Simulation summary

cubic MgAl2O4(110)/cubic FeCo(110) interface
functional: r2SCAN+rVV10
remark: this method missed its lab check
film's static dielectric constant along the surface normal: 7.92

R-3c Al2O3(0001) on monolayer MoS2
functional: r2SCAN+rVV10
remark: this method missed its lab check
film's static dielectric constant along the surface normal: 11.3

rhombohedral YOF(01-12)/bcc W(111) interface
functional: r2SCAN+rVV10
remark: this method missed its lab check
film's static dielectric constant along the surface normal: 12.0